Simulation summary

SnGe4Si7 (Cm) was studied in PET-OMat-S (machine-learned potential), where its conventional cell volume equals 542.1 Å³, its number of atoms in the cell equals 24 and its volume per atom equals 22.59 Å³.
ordered GaTe0.5Se0.5 (P-3m1) was studied in PBE+D3(BJ), where its conventional cell volume (8 atoms) equals 217.9 Å³.
Within PBEsol, beta′-MoO3 is found to have a conventional cell volume (Z = 8) of 436.0 Å³.
ZnCuNi2 (Fm-3m) was studied in r2SCAN, where its conventional cell volume (Z = 4) equals 179.0 Å³ and its volume per atom equals 11.19 Å³.
Within HSE12, Al2SiS (I-42d) is found to have a conventional cell volume (16 atoms) of 343.5 Å³.
Within r2SCAN, In8CuCa2 (P4/mmm) is found to have a conventional cell volume of 267.3 Å³ and a number of formula units Z of 1.
InLiCa10 (P-1) was studied in PET-OMat-S (machine-learned potential), where its conventional cell volume (12 atoms) equals 460.1 Å³.
Ir2YB2 (Fddd) was studied in MACE-MPA-0 (machine-learned potential) (remark: doubtful: it relaxed to a cell whose proportions differ from the given one's by over 8%), where its conventional cell volume equals 592.8 Å³, its number of atoms in the cell equals 40 and its volume per atom equals 14.82 Å³.
Lu2EuPo4 (P2/m) was studied in r2SCAN+rVV10, where its conventional cell volume (7 atoms) equals 254.7 Å³.
Within PET-OMat-S (machine-learned potential), Ca4La4IrRu (I4/mmm) is found to have a conventional cell volume of 735.6 Å³ and a number of formula units Z of 2.
ReScC2 (Pnma) was studied in r2SCAN, where its conventional cell volume equals 181.3 Å³, its number of atoms in the cell equals 16 and its volume per atom equals 11.33 Å³.
Within r2SCAN, TcKF6 (R-3m) is found to have a conventional cell volume (hexagonal axes, 24 atoms) of 361.4 Å³.
Ga5RuSc (P4/mmm) was studied in r2SCAN, where its conventional cell volume (Z = 1) equals 118.0 Å³.
LiH (Fm-3m) was studied in MACE-MPA-0 (a learned potential that was trained on PBE), at its own relaxed structure and not DFT's, where its conventional cell volume (8 atoms) equals 63.84 Å³.
MgO (Fm-3m) was studied in PBE, where its conventional cell volume (8 atoms) equals 76.99 Å³.
Within r2SCAN+rVV10, LiGeSbTe3 (P1) is found to have a conventional cell volume of 169.9 Å³ and a number of atoms in the cell of 6.